At the DFT (r2SCAN) level, ScMgPd4Ga2 [R-3m] shows an energy above hull of 7 meV/atom, a cohesive energy of 4.27 eV/atom, a states at Fermi level of 0.34 per eV per atom, an unenhanced Sommerfeld coefficient of 6.32 mJ/(mol K²) and a density of 8.54 g/cm³.
At the r²SCAN+rVV10 level, TaSeS [R3m] shows an energy above hull of 7 meV/atom, a states at Fermi level of 0.53 per eV per atom, an unenhanced Sommerfeld coefficient of 3.75 mJ/(mol K²), a density of 7.68 g/cm³ and a formation energy with spin-orbit coupling of -1.067 eV/atom.
At the DFT (r2SCAN) level, LaAu₄Al₈Ge [I4/mmm] shows an energy above hull of 0.0 meV/atom, a cohesive energy of 4.18 eV/atom, a states at Fermi level of 0.24 per eV per atom, an unenhanced Sommerfeld coefficient of 8.0 mJ/(mol K²), a density of 7.63 g/cm³ and a formation energy with spin-orbit coupling of -0.634 eV/atom.
According to DFT (r2SCAN), CaPt5As [P4/mmm] has an energy above hull of 76 meV/atom, a cohesive energy of 5.31 eV/atom, a states at Fermi level of 0.32 per eV per atom, an unenhanced Sommerfeld coefficient of 5.25 mJ/(mol K²), a density of 15.41 g/cm³ and a formation energy with spin-orbit coupling of -0.496 eV/atom.
At the DFT (r2SCAN) level, VCr₂AlB₄ [Pmmm] shows an energy above hull of 0.0 meV/atom, a cohesive energy of 5.56 eV/atom, a states at Fermi level of 0.42 per eV per atom, an unenhanced Sommerfeld coefficient of 7.92 mJ/(mol K²) and a density of 5.29 g/cm³.
At the DFT (r2SCAN) level, YGa₆Al [P4/mmm] shows an energy above hull of 129 meV/atom, a cohesive energy of 3.27 eV/atom, a states at Fermi level of 0.36 per eV per atom, an unenhanced Sommerfeld coefficient of 6.88 mJ/(mol K²) and a density of 6.04 g/cm³.
At the DFT (r2SCAN) level, Sc₂Ni₅AlB₂ [P4/mbm] shows an energy above hull of 52 meV/atom, a cohesive energy of 5.29 eV/atom, a states at Fermi level of 0.70 per eV per atom, an unenhanced Sommerfeld coefficient of 16.4 mJ/(mol K²) and a density of 6.23 g/cm³.
At the DFT (r2SCAN) level, InSn₂ [C2/m] shows an energy above hull of 158 meV/atom, a cohesive energy of 2.82 eV/atom, a states at Fermi level of 0.50 per eV per atom, an unenhanced Sommerfeld coefficient of 3.54 mJ/(mol K²), a density of 7.24 g/cm³ and a formation energy with spin-orbit coupling of 0.162 eV/atom.
At the DFT (r2SCAN) level, Sc₂Os₅B₄ [Pbam] shows an energy above hull of 11 meV/atom, a cohesive energy of 7.20 eV/atom, a states at Fermi level of 0.15 per eV per atom, an unenhanced Sommerfeld coefficient of 4.0 mJ/(mol K²), a density of 13.9 g/cm³ and a formation energy with spin-orbit coupling of -0.499 eV/atom.
At the DFT (r2SCAN) level, Sc5CoNi4 [P4/mmm] shows an energy above hull of 5 meV/atom, a cohesive energy of 4.78 eV/atom, a states at Fermi level of 0.62 per eV per atom, an unenhanced Sommerfeld coefficient of 14.5 mJ/(mol K²) and a density of 5.52 g/cm³.
According to DFT (r2SCAN), AgZn2MnS4 [I-42m] has an energy above hull of 65 meV/atom, a cohesive energy of 3.35 eV/atom, a states at Fermi level of 0.36 per eV per atom, an unenhanced Sommerfeld coefficient of 6.80 mJ/(mol K²) and a density of 4.26 g/cm³.
At the DFT (r2SCAN) level, Ti₂Ni₂In [P4₂/mnm] shows an energy above hull of 0.0 meV/atom, a cohesive energy of 4.66 eV/atom, a states at Fermi level of 0.63 per eV per atom, an unenhanced Sommerfeld coefficient of 7.40 mJ/(mol K²) and a density of 7.40 g/cm³.
At the DFT (r2SCAN) level, TiFeGa₅ [P4/mmm] shows an energy above hull of 30 meV/atom, a cohesive energy of 3.61 eV/atom, a states at Fermi level of 0.35 per eV per atom, an unenhanced Sommerfeld coefficient of 5.81 mJ/(mol K²) and a density of 7.04 g/cm³.
According to DFT (r2SCAN), HfCo2Pd [P4/mmm] has an energy above hull of 144 meV/atom, a cohesive energy of 5.29 eV/atom, a states at Fermi level of 0.51 per eV per atom, an unenhanced Sommerfeld coefficient of 4.80 mJ/(mol K²), a density of 11.97 g/cm³ and a formation energy with spin-orbit coupling of -0.315 eV/atom.
At the DFT (r2SCAN) level, Pd7Bi2Te2 [C2/m] shows an energy above hull of 70 meV/atom, a cohesive energy of 3.69 eV/atom, a states at Fermi level of 0.27 per eV per atom, an unenhanced Sommerfeld coefficient of 7.0 mJ/(mol K²), a density of 10.78 g/cm³ and a formation energy with spin-orbit coupling of -0.219 eV/atom.
At the DFT (r2SCAN) level, LaZnSnH [P4/nmm] shows an energy above hull of 0.0 meV/atom, a cohesive energy of 3.41 eV/atom, a states at Fermi level of 0.08 per eV per atom, an unenhanced Sommerfeld coefficient of 0.80 mJ/(mol K²), a density of 6.94 g/cm³ and a formation energy with spin-orbit coupling of -0.660 eV/atom.